Simulation summary

chalcopyrite cadmium silicon arsenide was studied in mBEEF, where its conventional cell volume equals 382.9 Å³ and its number of atoms in the cell equals 16.

Within DFT-HSE06, N24 Sn1 Ta8 Zn15 in P1 is found to have a conventional cell volume of 621.6 Å³, a number of formula units Z of 1 and a volume per atom of 12.95 Å³.

Zr2CN in Fmmm was studied in DFT-PBEsol, where its conventional cell volume (Z = 16) equals 786.9 Å³.

NaBiSeTe in R3m was studied in DFT-PBEsol, where its conventional cell volume (hexagonal axes, Z = 3) equals 349.8 Å³.

Within r²SCAN+rVV10, Ba2PtSb2 in C2/m is found to have a conventional cell volume (20 atoms) of 665.8 Å³ and a volume per atom of 33.29 Å³.

Al1 Sr2 Zn3 in Fmmm was studied in DFT-r2SCAN, where its conventional cell volume equals 1233 Å³ and its number of formula units Z equals 8.

B1 Hf1 Pt3 in Pm-3m was studied in MS2, where its conventional cell volume (Z = 1) equals 74.67 Å³.

Ba1 Ge8 In2 N14 Pb1 in Cm was studied in DFT-r2SCAN, where its conventional cell volume (52 atoms) equals 673.9 Å³.

Within DFT-r2SCAN, Fe1 Ge2 Pt1 in P21/m is found to have a conventional cell volume of 120.4 Å³ and a number of formula units Z of 2.

Li2GeTeO6 in R3 was studied in LAK, where its conventional cell volume (hexagonal axes, Z = 3) equals 285.8 Å³.

Sn3Ge4C in R3m was studied in DFT-r2SCAN, where its conventional cell volume (hexagonal axes, 24 atoms) equals 570.3 Å³.

LaYO3 in P3m1 was studied in MACE-MPA-0 (machine-learned potential), where its conventional cell volume equals 227.7 Å³ and its number of atoms in the cell equals 15.